Simulation summary

According to HSE06, AlSr3N3 (space group P63/m) has a calculated band-gap energy of 1.37 eV.
According to HSE06, GaAgGeO4 (space group I-4) has a calculated band-gap energy of 2.92 eV.
At the HSE06 level, TlRbO2 (space group R-3m) shows a calculated band-gap energy of 2.04 eV.
At the HISS level, the (10-10) facet of Al3ZnSc2 (space group P63/mmc) (9.2 Å thin film) shows a calculated band-gap energy of 0.00 eV.
At the v2-sregTM level, Ni2La2I (space group P-6m2) shows a calculated band-gap energy of 0.00 eV.
According to r2SCAN, RhNbTa2 (space group P4/mmm) has a calculated band-gap energy of 0.00 eV.
At the HSE06 level, CrMgO3 (space group Pnma) shows a calculated band-gap energy of 1.67 eV.
At the HSE06 level, MoSrF6 (space group P312) shows a calculated band-gap energy of 2.28 eV.
According to HSE06, AgNaO (space group I4/mmm) has a calculated band-gap energy of 2.40 eV.
According to HSE06, MnZn13 (space group C2/m) has a calculated band-gap energy of 0.00 eV.
At the PBEsol level, Gd3SbO3 (space group C2/m) (remark: not the ground state) shows a calculated band-gap energy of 0.00 eV.
According to PBEsol, Al2RuTi (space group Fm-3m) (in the unit cell of TiAgAl2) has a calculated band-gap energy of 0.00 eV.